Calculated properties

At the r2SCAN level, Cr2Pd3Pt3 (No. 47) shows a nearest neighbours (Cr–Pt) of 2.75 Å, a nearest neighbours (Pd–Pd) of 2.75 Å, a nearest neighbours (Pd–Pt) of 2.75 Å and a nearest neighbours (Pt–Pt) of 2.75 Å. According to r2SCAN, CuSbOS (No. 57) has a nearest neighbours (Sb–O) of 2.06 Å and a nearest neighbours (Cu–S) of 2.22 Å. According to r2SCAN, Y2Rh2Al3 (No. 12) has a nearest neighbours (Rh–Al) of 2.55 Å and a nearest neighbours (Y–Rh) of 2.86 Å. According to r2SCAN, TaWSi4 (No. 12) has a nearest neighbours (Si–Si) of 2.62 Å, a nearest neighbours (W–Si) of 2.63 Å and a nearest neighbours (Ta–Si) of 2.66 Å. According to r2SCAN+rVV10, Cs3TaS4 (Pnma) has a nearest neighbours (Ta–S) of 2.27 Å and a nearest neighbours (Cs–S) of 3.44 Å. According to r2SCAN, EuGe(BO3)2 (No. 148) has a nearest neighbours (B–O) of 1.38 Å, a nearest neighbours (Ge–O) of 1.89 Å and a nearest neighbours (Eu–O) of 2.53 Å. According to r2SCAN, Ta2Ni3Si (No. 166) has a nearest neighbours (Ni–Si) of 2.36 Å and a nearest neighbours (Ta–Ni) of 2.77 Å. At the r2SCAN+rVV10 level, RaMg2As2 (No. 164) shows a nearest neighbours (Mg–As) of 2.69 Å and a nearest neighbours (Ra–As) of 3.42 Å. At the r2SCAN level, Hf3FeGa3Ge2 (P-62m) shows a nearest neighbours (Fe–Ga) of 2.49 Å, a nearest neighbours (Ga–Ge) of 2.61 Å and a nearest neighbours (Hf–Fe) of 2.61 Å. At the r2SCAN+rVV10 level, C4H10O3S (No. 14) shows a nearest neighbours (H–O) of 0.98 Å, a nearest neighbours (C–H) of 1.09 Å and a nearest neighbours (O–S) of 1.53 Å. According to r2SCAN, BaAg6In4 (P-6) has a nearest neighbours (Ag–In) of 2.84 Å, a nearest neighbours (Ag–Ag) of 2.89 Å and a nearest neighbours (Ba–Ag) of 3.57 Å. According to r2SCAN+U, Na6NiF8 (Fm-3m) has a nearest neighbours (Ni–F) of 2.02 Å and a nearest neighbours (Na–F) of 2.29 Å. At the r2SCAN level, GdCuSi2 (No. 63) shows a nearest neighbours (Si–Si) of 2.33 Å, a nearest neighbours (Cu–Si) of 2.37 Å and a nearest neighbours (Gd–Si) of 3.06 Å. At the r2SCAN+U level, CsCdMoF6 (No. 74) shows a nearest neighbours (Mo–F) of 2.05 Å, a nearest neighbours (Cd–F) of 2.18 Å and a nearest neighbours (Cs–F) of 3.11 Å. According to r2SCAN, HfNi6Sb (P4/mmm) has a nearest neighbours (Hf–Ni) of 2.61 Å, a nearest neighbours (Ni–Ni) of 2.61 Å and a nearest neighbours (Ni–Sb) of 2.61 Å. According to r2SCAN, Ce3Y2PuS6 (No. 12) has a nearest neighbours (Y–S) of 2.78 Å, a nearest neighbours (Pu–S) of 2.81 Å and a nearest neighbours (Ce–S) of 2.87 Å. At the r2SCAN level, Ca6N3Br2F (No. 164) shows a nearest neighbours (Ca–N) of 2.43 Å, a nearest neighbours (Ca–F) of 2.62 Å and a nearest neighbours (Ca–Br) of 3.07 Å. According to r2SCAN, RhIr6Pt (No. 123) has a nearest neighbours (Ir–Ir) of 2.70 Å, a nearest neighbours (Rh–Ir) of 2.70 Å and a nearest neighbours (Ir–Pt) of 2.72 Å. According to r2SCAN+rVV10, Sr2SiS4 (No. 62) has a nearest neighbours (Si–S) of 2.12 Å and a nearest neighbours (Sr–S) of 2.90 Å. At the r2SCAN level, Zr2Pt9Sn (No. 123) shows a nearest neighbours (Pt–Pt) of 2.82 Å, a nearest neighbours (Zr–Pt) of 2.82 Å and a nearest neighbours (Pt–Sn) of 2.84 Å. According to r2SCAN+rVV10, Ba4RhO (No. 10) has a nearest neighbours (Ba–O) of 2.72 Å and a nearest neighbours (Ba–Rh) of 2.90 Å. At the r2SCAN level, Cu10Si3 (P63/m) shows a nearest neighbours (Cu–Cu) of 2.35 Å and a nearest neighbours (Cu–Si) of 2.43 Å. At the r2SCAN+rVV10 level, Pb2MgBr6 (C2/m) shows a nearest neighbours (Mg–Br) of 2.67 Å and a nearest neighbours (Pb–Br) of 2.90 Å. According to r2SCAN+U, Zn2MnTa2O8 (No. 15) has a nearest neighbours (Ta–O) of 1.83 Å, a nearest neighbours (Zn–O) of 1.95 Å and a nearest neighbours (Mn–O) of 2.16 Å. At the r2SCAN+rVV10 level, C14H18BrNOS (No. 4) shows a nearest neighbours (H–N) of 1.02 Å, a nearest neighbours (C–H) of 1.08 Å, a nearest neighbours (C–O) of 1.23 Å, a nearest neighbours (C–C) of 1.33 Å, a nearest neighbours (C–S) of 1.80 Å and a nearest neighbours (C–Br) of 1.90 Å. According to r2SCAN, ScAu4ZnAl2 (No. 166) has a nearest neighbours (Au–Al) of 2.64 Å, a nearest neighbours (Au–Zn) of 2.68 Å and a nearest neighbours (Sc–Au) of 2.88 Å. According to r2SCAN, AuRhO2 (P63/mmc) has a nearest neighbours (Rh–O) of 2.05 Å and a nearest neighbours (Au–O) of 2.06 Å. According to r2SCAN+rVV10, C16H19BrN2O2 (P21) has a nearest neighbours (C–H) of 1.08 Å, a nearest neighbours (C–O) of 1.23 Å, a nearest neighbours (C–N) of 1.34 Å, a nearest neighbours (C–C) of 1.39 Å and a nearest neighbours (C–Br) of 1.90 Å. At the r2SCAN level, PdCu6Ga (P-6m2) shows a nearest neighbours (Cu–Cu) of 2.53 Å, a nearest neighbours (Cu–Ga) of 2.59 Å and a nearest neighbours (Pd–Cu) of 2.59 Å. At the r2SCAN level, BaRhAl2 (No. 62) shows a nearest neighbours (Rh–Al) of 2.50 Å and a nearest neighbours (Ba–Rh) of 3.13 Å. According to r2SCAN+rVV10, antimonselite (Sb2Se3) has a nearest neighbours (Sb–Se) of 2.60 Å. At the r2SCAN level, Co8Ni3 (C2/m) shows a nearest neighbours (Ni–Ni) of 2.43 Å, a nearest neighbours (Co–Co) of 2.44 Å and a nearest neighbours (Co–Ni) of 2.46 Å.